Task: estimate the WC result for K4NaAg3O4 (I-42m).
Answer: energy of formation -0.77 eV per atom

Q: What does DFT (r2SCAN) give for Sc3Pd2Cu (#123)?
A: The energy of formation is -0.70 eV per atom.

Q: What does DFT (r2SCAN) give for a random alloy of Cu0.125Ag0.875AlSe2 (I-42d)?
A: The energy of formation is -0.74 eV per atom.

Q: What does SCAN+rVV10 give for V6MoFe (Cmmm)?
A: The energy of formation is -0.09 eV per atom.

Task: estimate the DFT (r2SCAN) result for YScMg2 (#225).
Answer: energy of formation -0.07 eV per atom

Task: estimate the DFT (r2SCAN) result for Si16BC14N (I-42m).
Answer: energy of formation -0.29 eV per atom

Q: What does r2SCAN+rVV10 give for C16H12Cl3NO4 (#1)?
A: The energy of formation is -0.18 eV per atom.

Task: estimate the r2SCAN+rVV10 result for Tl2U2HfSe6 (#12).
Answer: energy of formation -1.26 eV per atom

Q: What does MACE-MPA-0 (machine-learned potential) give for LaThSe4Cl4 (#5) (remark: doubtful: it includes the strain energy of another functional's geometry)?
A: The energy of formation is -1.68 eV per atom.

Q: What does r2SCAN+rVV10 give for Fr2UTe3 (#12)?
A: The energy of formation is -1.15 eV per atom.

Q: What does DFT (PBEsol) give for ZrTa3Pt2Ge4 (#1) (P1 ordered phase, 50% dissimilar pairs)?
A: The energy of formation is -0.47 eV per atom.

Q: What does r2SCAN+U give for ferberite (iron tungstate) (#13)?
A: The energy of formation is -2.04 eV per atom.
When it is measured, the formation enthalpy is -274.1 kcal/mol (ferberite).

Q: What does DFT (r2SCAN) give for ErHf3Ru4 (#229)?
A: The energy of formation is -0.76 eV per atom.

Q: What does DFT-LDA give for Ti2N2O (#12) (remark: doubtful: it includes the strain energy of another functional's geometry)?
A: The energy of formation is -2.29 eV per atom.

Task: estimate the optB88-vdW result for Zn7S5Se2 (#12) (remark: doubtful: it includes the strain energy of another functional's geometry).
Answer: energy of formation -0.58 eV per atom

Task: estimate the DFT (r2SCAN) result for Y5Sc5Si6 (#38).
Answer: energy of formation -0.79 eV per atom

Q: What does DFT (r2SCAN) give for ScHf3N4 (#221)?
A: The energy of formation is -2.01 eV per atom.

Task: estimate the LAK result for TiWInC (#186).
Answer: energy of formation -0.31 eV per atom

Q: What does PBE0 give for YInO3 (P63cm)?
A: The energy of formation is -2.70 eV per atom.

Q: What does DFT (r2SCAN) give for Sr2Cu2In (#71)?
A: The energy of formation is -0.22 eV per atom.

Q: What does DFT (r2SCAN) give for La3Nb2N6 (#139)?
A: The energy of formation is -1.56 eV per atom.

Task: estimate the r2SCAN+rVV10 result for CuSbSe2 (Pm).
Answer: energy of formation -0.16 eV per atom
In the lab, CuSbSe2 (Pnma) shows a formation enthalpy of -98.5 kJ/mol (298 K, EMF).

Task: estimate the r2SCAN+rVV10 result for Tl3CeNp3S8 (#166).
Answer: energy of formation -1.60 eV per atom

Q: What does r2SCAN+U give for HgFeVO4 (#216)?
A: The energy of formation is -1.71 eV per atom.

Task: estimate the DFT-LDA result for Ba2ScBiO6 (Fm-3m).
Answer: energy of formation -2.86 eV per atom

Task: estimate the vdW-DF-cx result for CuPdP (#216).
Answer: energy of formation -0.16 eV per atom

Q: What does DFT (r2SCAN) give for Mg2NF (#166)?
A: The energy of formation is -1.92 eV per atom.

Task: estimate the DFT (r2SCAN) result for Ni2ZnAl (#225).
Answer: energy of formation -0.46 eV per atom

Task: estimate the AM05 result for FeNi4 (#71) (remark: doubtful: it includes the strain energy of another functional's geometry).
Answer: energy of formation -0.03 eV per atom

Q: What does vdW-DF-cx give for Al4BSb5 (#44) (remark: doubtful: it includes the strain energy of another functional's geometry)?
A: The energy of formation is 0.05 eV per atom.

Task: estimate the PBE+D3 result for BiCu3O2(SeO3)2Cl francisite.
Answer: energy of formation -0.79 eV per atom

Task: estimate the DFT (r2SCAN) result for LiEr3Hg2 (#65).
Answer: energy of formation -0.39 eV per atom